Simulation summary

r²SCAN run on orthorhombic SiO2 (Cmcm) finished: incompressibility K = 126 GPa; vs measured: SiO2 (amorphous, vitreous silica): bulk modulus = 37.4 GPa (298 K)
r²SCAN run on Ti2Fe (I4/mmm) finished: incompressibility K = 73.6 GPa
r²SCAN+rVV10 run on triclinic C7H14ClNO6 (P-1) finished: incompressibility K = 12.1 GPa
r²SCAN run on YTa3N6 (P21/m) finished: incompressibility K = 256 GPa
r²SCAN run on monoclinic In5S5Cl (P2_1/m) finished: incompressibility K = 36.2 GPa
r²SCAN run on Ta12NbO33 (C2) finished: incompressibility K = 187 GPa